First-principles data

According to HSE06, ScPd2In2 (space group P-3m1) has a unit cell volume of 99.91 Å³ and a number of atoms in the cell of 5. According to r2SCAN, TiNbCP (space group P-3m1) has a conventional cell volume (8 atoms) of 105.0 Å³. According to GFN1-xTB (tight binding), GeSi3 (space group Fmm2) has a volume of the conventional unit cell (16 atoms) of 379.2 Å³. At the r2SCAN level, V4Mo3W (space group Fmmm) shows a cell volume of 462.4 Å³, a number of formula units Z of 4 and a volume per atom of 14.45 Å³.